Within r2SCAN meta-GGA, Ba2ZnTeO6 [Fm-3m] is found to have a Vzz at the Ba nucleus of 0.00 ×10²¹ V/m², a Vzz at the Zn nucleus of 0.00 ×10²¹ V/m², a Vzz at the Te nucleus of 0.00 ×10²¹ V/m², a Vzz at the O nucleus of 13.0 ×10²¹ V/m², a ηQ(O) of 0.00 and a magnitude of CQ(O) of 8.07 MHz.
Within r2SCAN meta-GGA, Cs₂SF₆ [P-3m1] is found to have a Vzz at the Cs nucleus of 3.50 ×10²¹ V/m², a ηQ(Cs) of 0.00, a magnitude of CQ(Cs) of 0.290 MHz, a frequency of the uppermost Cs NQR line of 0.062 MHz, a Vzz at the S nucleus of -0.053 ×10²¹ V/m² and a ηQ(S) of 0.00.
Within r2SCAN meta-GGA, Na₂In(CO₃)(PO₄) [P2₁/m] is found to have a Vzz at the Na nucleus of 0.91 ×10²¹ V/m², a ηQ(Na) of 0.90, a magnitude of CQ(Na) of 2.28 MHz, a frequency of the uppermost Na NQR line of 1.28 MHz, a Vzz at the In nucleus of 2.77 ×10²¹ V/m² and a ηQ(In) of 0.62.
CuZnIrO₄ [Imma] was studied in r2SCAN+U, where its Vzz at the Cu nucleus equals -12.9 ×10²¹ V/m², its ηQ(Cu) equals 0.01, its magnitude of CQ(Cu) equals 68.7 MHz, its frequency of the uppermost Cu NQR line equals 34.3 MHz, its Vzz at the Zn nucleus equals -1.29 ×10²¹ V/m² and its ηQ(Zn) equals 0.23.
Within r2SCAN meta-GGA, K₅TlF₆ [C2/m] is found to have a Vzz at the Tl nucleus of 0.35 ×10²¹ V/m² and a ηQ(Tl) of 0.29.
ordered In₁.₅Al₀.₅F₃ [Fmmm] was studied in r2SCAN meta-GGA, where its Vzz at the Al nucleus equals -0.35 ×10²¹ V/m², its ηQ(Al) equals 0.41, its magnitude of CQ(Al) equals 1.22 MHz and its frequency of the uppermost Al NQR line equals 0.356 MHz.
Within r2SCAN+rVV10, Sr4BiS2 [Cmcm] is found to have a Vzz at the Bi nucleus of -36.5 ×10²¹ V/m², a ηQ(Bi) of 0.46, a magnitude of CQ(Bi) of 373 MHz, a frequency of the uppermost Bi NQR line of 61.0 MHz, a Vzz at the S nucleus of 1.39 ×10²¹ V/m² and a ηQ(S) of 0.40.
Within r2SCAN+rVV10, RhIrBi6 [P-1] is found to have a Vzz at the Rh nucleus of -3.95 ×10²¹ V/m².